Simulation summary

We ran DFT-LDA on CdSe in P63/mmc and found that its conventional cell volume (Z = 2) is 87.34 Å³ and its volume per atom is 21.83 Å³.

When MnFeCo2Pd6 in P21/m is calculated with r2SCAN meta-GGA, the unit cell volume (Z = 2) is 281.4 Å³ and the volume per atom is 14.07 Å³.

We ran HSE06 hybrid DFT on Pb4CuSe4Br in P3m1 and found that its volume of the unit cell is 284.4 Å³ and its number of formula units Z is 1.

When SnGeTe3 in P-31m is calculated with rev-vdW-DF2, the unit-cell volume is 317.1 Å³ and the number of formula units Z is 2.